Computed values

crystal; space group; theory; ρ × λ (directional average) [10⁻¹⁶ Ω m²]; product of resistivity and electron mean free path in the ab plane [10⁻¹⁶ Ω m²]; ρλ figure of merit for c-axis transport [10⁻¹⁶ Ω m²]; Poisson's ratio (Voigt–Reuss–Hill average); polycrystalline longitudinal sound velocity [km s⁻¹]; aggregate shear-wave velocity VS [km s⁻¹]
NiRh2; I4/mmm; DFT (PBEsol); 3.767; 3.737; 3.829; 0.284; 6.238; 3.426